Simulation summary

We ran LDA on InBN$_{2}$ [C2/m] and found that its volume of the unit cell (Z = 4) is 172.8 Å³.
We ran vdW-DF2 on Rh$_{3}$Hf [Pm$\bar{3}$m] and found that its unit cell volume (4 atoms) is 66.20 Å³ and its volume per atom is 16.55 Å³.
When IrGe [Pnma] is calculated with optB88-vdW, the unit cell volume (8 atoms) is 130.7 Å³.
We ran GAM on Sn$_{2}$Pd$_{2}$Ba [C2/m] and found that its unit cell volume (Z = 2) is 270.8 Å³ and its volume per atom is 27.08 Å³.